We ran r²SCAN on rhombohedral molybdenum tetraboride (MoB4) in No. 166 and found that its magnetic moment is 0.00 μB/formula unit.
We ran rev-vdW-DF2 on rhombohedral As1 Bi1 S1 Sn1 in No. 160 and found that its magnetic moment is 0.00 μB/formula unit.
When cubic Al1 As8 In7 in No. 216 is calculated with r²SCAN, the magnetic moment is 0.00 μB/formula unit.
When monoclinic Ac1 O4 Ta1 in No. 15 is calculated with r²SCAN, the magnetic moment is 0.00 μB/formula unit.
We ran r²SCAN+rVV10 on orthorhombic As4 Ni5 in No. 31 and found that its magnetic moment is 0.00 μB/formula unit.
When tetragonal Co3 Fe2 in No. 139 is calculated with r²SCAN, the magnetic moment is 11.33 μB/formula unit.
We ran r²SCAN+rVV10 on germanium disulfide-II and found that its magnetic moment is 0.00 μB/formula unit.
When NaMgVO4 in Cmcm is calculated with r²SCAN, the magnetic moment is 0.02 μB/formula unit.
We ran r²SCAN on monoclinic Cu3 Po3 Se1 Ta1 in No. 8 and found that its magnetic moment is 0.00 μB/formula unit.
When tetragonal Fe1 N1 O2 Sr1 in No. 123 is calculated with GGA-PBEsol (remark: another spin order may be lower), the magnetic moment is 1.96 μB/formula unit.
When Na5Fe3O8 in P43212 is calculated with r²SCAN+U, the magnetic moment is 0.00 μB/formula unit.
When hexagonal Al1 Fe1 Pt1 in No. 194 is calculated with LAK, the magnetic moment is 3.13 μB/formula unit.
When monoclinic F2 Ni1 O5 P2 in No. 5 is calculated with r²SCAN+U, the magnetic moment is 0.00 μB/formula unit.
When V2ReO6 in P-31m is calculated with r²SCAN, the magnetic moment is 5.00 μB/formula unit.
When orthorhombic Co1 Ni1 Si2 Yb1 in No. 22 is calculated with HSE06 (remark: another spin order may be lower), the magnetic moment is 1.12 μB/formula unit.
When RhTe2 in Pa-3 is calculated with r²SCAN+rVV10, the magnetic moment is 0.00 μB/formula unit.
We ran r²SCAN on rhombohedral O3 Sb1 Tl1 in No. 148 and found that its magnetic moment is 0.00 μB/formula unit.
We ran r²SCAN+rVV10 on rock-salt sodium fluoride and found that its magnetic moment is 0.00 μB/formula unit.
We ran r²SCAN+rVV10 on hexagonal Ba2 Br3 Ca1 Cl3 in No. 189 and found that its magnetic moment is 0.00 μB/formula unit.
When tetragonal Ag5 Bi1 F8 in No. 119 is calculated with r²SCAN, the magnetic moment is 0.00 μB/formula unit.
When cubic Mo1 Rb4 S4 in No. 215 is calculated with r²SCAN (remark: another spin order may be lower), the magnetic moment is 2.00 μB/formula unit.
We ran r²SCAN on monoclinic Ag2 Cd1 Ge1 O4 in No. 12 and found that its magnetic moment is 0.00 μB/formula unit.
When trigonal silver bismuth sulfide (AgBiS2) in No. 164 is calculated with r²SCAN+D4, the magnetic moment is 0.00 μB/formula unit.
When Li4Mo3O8 in C2 is calculated with r²SCAN+U+rVV10, the magnetic moment is 0.00 μB/formula unit.